PdHBr4 [C2/c]; HSE06; sizes of the largest moments within atomic spheres (Pd) 0.52 μB
CaInVCl6 [P312]; HSE06; sizes of the largest moments within atomic spheres (V) 1.76 μB
plutonium titanium fluoride (Pu<sub>2</sub>TiF<sub>8</sub>) [C2/m]; HSE06; sizes of the largest moments within atomic spheres (Pu) 4.49 μB; sizes of the largest moments within atomic spheres (Ti) 1.17 μB
sodium radium iridium oxide (NaRa<sub>2</sub>IrO<sub>6</sub>) [Fm-3m]; HSE06; sizes of the largest moments within atomic spheres (Ir) 0.82 μB; sizes of the largest moments within atomic spheres (O) 0.10 μB
potassium nickel indium fluoride (KNiInF<sub>6</sub>) [P-31c]; HSE06; sizes of the largest moments within atomic spheres (Ni) 1.76 μB
Cr<sub>2</sub>O<sub>24</sub>P<sub>6</sub>SnV<sub>3</sub> [P1]; HSE06; sizes of the largest moments within atomic spheres (Cr) 3.20 μB; sizes of the largest moments within atomic spheres (V) 1.51 μB
Mg2InIrO6 [R3]; HSE06; sizes of the largest moments within atomic spheres (Ir) 0.89 μB; sizes of the largest moments within atomic spheres (O) 0.23 μB
Ag<sub>3</sub>O<sub>6</sub>Se [Cmc2<sub>1</sub>]; HSE06; sizes of the largest moments within atomic spheres (Ag) 0.25 μB; sizes of the largest moments within atomic spheres (O) 0.23 μB
strontium copper oxide (SrCu<sub>3</sub>O<sub>4</sub>) [Cmmm]; HSE06; sizes of the largest moments within atomic spheres (Cu) 0.69 μB
MgMn5FeO12 [P1]; HSE06; sizes of the largest moments within atomic spheres (Fe) 3.98 μB; sizes of the largest moments within atomic spheres (Mn) 3.31 μB; sizes of the largest moments within atomic spheres (O) 0.13 μB
nickel cobalt manganese fluoride (NiCoMnF<sub>6</sub>) [P4<sub>2</sub>nm]; HSE06; sizes of the largest moments within atomic spheres (Mn) 4.25 μB; sizes of the largest moments within atomic spheres (Co) 2.65 μB; sizes of the largest moments within atomic spheres (Ni) 1.76 μB
RhF<sub>4</sub> (rhodium tetrafluoride) [Cmmm]; HSE06; sizes of the largest moments within atomic spheres (Rh) 0.53 μB; sizes of the largest moments within atomic spheres (F) 0.15 μB